DFT results

Al₉Ru₅Y₂ in I4/mmm, Mössbauer signal from 99Ru nuclei by r2SCAN meta-GGA => mean isomer shift against Ru metal -0.41 mm/s